Computed values

According to r2SCAN, Ga₂ZnRu₄Sc in #123 has a ΔEf of -0.33 eV/atom.
According to r2SCAN, Cu₂Au₂YSr in #164 has a ΔEf of -0.56 eV/atom.
According to r2SCAN, Ti₅MgN₆ in #12 has a ΔEf of -1.83 eV/atom.
At the r2SCAN level, CoCrTi in #38 shows a ΔEf of -0.05 eV/atom.
According to r²SCAN+rVV10, ZnCr2ZrSe6 in Pmma has a ΔEf of -1.05 eV/atom.
At the HSE06 level, AuCdBa₆ in #139 shows a ΔEf of -0.23 eV/atom.
At the PBEsol level, Hg₃BeTe₄ in #121 shows a ΔEf of -0.18 eV/atom.
At the BEEF-vdW level, CsBa2O6At in R-3 shows a ΔEf of -1.72 eV/atom.
According to r²SCAN+rVV10, Ti₃WS₇Te in #6 has a ΔEf of -1.17 eV/atom.
At the r2SCAN level, Zr₃O₃N₂ in #63 shows a ΔEf of -2.90 eV/atom.
As measured, Zn3As2 (P42/nmc) has a formation enthalpy of -136 kJ/mol. At the PET-MAD (a learned potential that was trained on r²SCAN), at its own relaxed structure and not DFT's level, Zn₃As₂ in #137 shows a ΔEf of -0.23 eV/atom.
According to r2SCAN, GaInZn₄O₇ in #194 has a ΔEf of -1.77 eV/atom.
According to r2SCAN, Os₃Ta in #221 has a ΔEf of -0.15 eV/atom.
At the r²SCANh level, Sn₅PbZn₁₂Si₆P₂₄ in #5 shows a ΔEf of -0.33 eV/atom.
According to r²SCAN+rVV10, MoHg₂₄Mg₇NSe₃₁ in #160 has a ΔEf of -0.44 eV/atom.
At the r2SCAN level, PtBaNa₂H₈ in #164 shows a ΔEf of -0.45 eV/atom.
According to PET-OMat-S (machine-learned potential), CoGe in #194 (initial space group P63/mmc) has a ΔEf of -0.17 eV/atom.
According to r2SCAN, Ba₂C₇O in #12 has a ΔEf of -0.64 eV/atom.
At the r2SCAN level, USc₂O₆ in #136 shows a ΔEf of -3.62 eV/atom.
According to r²SCAN+rVV10, rocksalt TmSb has a ΔEf of -1.33 eV/atom.
According to HSE06, Rh₂IrV₃ in #12 has a ΔEf of -0.52 eV/atom.
At the r²SCAN+rVV10 level, BaNiPuSe3 in Cmcm shows a ΔEf of -1.65 eV/atom.
At the HSE06 level, InCr₂ in #139 shows a ΔEf of 0.96 eV/atom.
At the r²SCAN+rVV10 level, K3Ce3ThSe8 in R-3m shows a ΔEf of -2.00 eV/atom.